Simulation summary

Ni2TaO4 (P2/m)
functional: r2SCAN+U
unit-cell volume (Z = 1): 92.26 Å³

Ba2Rh3Ir2B4 (Fmmm)
functional: r2SCAN
cell volume V (Z = 4): 666.6 Å³

Mo2Si (P-31m)
functional: PBEsol
unit-cell volume: 155.7 Å³
number of formula units Z: 3
volume per atom: 17.30 Å³

Sr2Pd2SbAs (C2/m)
functional: r2SCAN+rVV10
unit cell volume: 603.9 Å³
number of formula units Z: 4

SiGe5N8 (Pm)
functional: r2SCAN
unit cell volume: 168.2 Å³
number of atoms in the cell: 14
volume per atom: 12.02 Å³

Hf2ZrCN2 (I4mm)
functional: PET-OMat-S (machine-learned potential)
volume of the unit cell: 145.5 Å³
number of formula units Z: 2

NaBaLaBr6 (P3)
functional: PBEsol
cell volume V (Z = 1): 265.5 Å³

CsKMgSnS4 (I222)
functional: HSE06
unit cell volume: 452.6 Å³
number of formula units Z: 2

tantalum disulfide (TaS2) (P-62c)
functional: vdW-DF-cx
unit-cell volume: 829.9 Å³
number of formula units Z: 14

RbFeBr4 (P4/mmm)
functional: PBEsol
unit cell volume (6 atoms): 204.1 Å³

InGa5Sb6 (P3m1)
functional: HSE06
volume of the unit cell (12 atoms): 359.2 Å³

GeSi2N4 (Pm)
functional: MACE-MPA-0 (machine-learned potential)
cell volume V: 157.4 Å³
number of atoms in the cell: 14